Ba3Ca3Sr2Ta4O18 [P-6] was studied in MACE-MPA-0 (machine-learned potential), where its atomic volume equals 16.2 Å³/atom.
GdHBrCl [P-6m2] was studied in r²SCAN+rVV10, where its atomic volume equals 21.3 Å³/atom.
Ga<sub>2</sub>Co<sub>4</sub>MnV [R-3m] was studied in DFT (r2SCAN), where its atomic volume equals 11.7 Å³/atom.
Within r²SCAN+SOC, L12 Al<sub>3</sub>Ti [Pm-3m] is found to have an atomic volume of 15.5 Å³/atom.
Within r²SCAN+rVV10, MgNa<sub>2</sub>Te<sub>2</sub> [Ibam] is found to have an atomic volume of 30.6 Å³/atom.
Ru<sub>3</sub>Sc<sub>2</sub>Hf [P4/mmm] was studied in DFT (PBEsol), where its atomic volume equals 16.1 Å³/atom.
Within BLYP, Ca2PdPtH8 [C2/m] is found to have an atomic volume of 11.7 Å³/atom.
AlLaSe<sub>2</sub> [Cm] (at 3 GPa) was studied in DFT (PBEsol), where its atomic volume equals 22.9 Å³/atom.